According to r²SCAN, TaO (tantalum monoxide) [C2/m] has a theoretical band gap of 0.00 eV. At the r2SCAN+rVV10 level, HgBiSb [C2/m] shows a width of hyperbolic range of 0.00 eV and a mean interband ε2 from 800 to 2500 nm of 88. At the r²SCAN level, hexagonal Mn₃Ge shows a magnetisation with spins free to turn of 0.00 T and a lead of the lowest order, collinear or not, over parallel spins of 201 meV per magnetic atom. According to r²SCAN, MgPdCuAg [F4̄3m] has a unscreened plasma energy of free electrons of 8.11 eV, a plasmonic quality −ε1/ε2 at 633 nm of 1.5, a sunlight absorbed by an opaque piece of 21 %, a daylight through a 10 nm film of 46 % and a mean interband ε2 from 800 to 2500 nm of 5.0.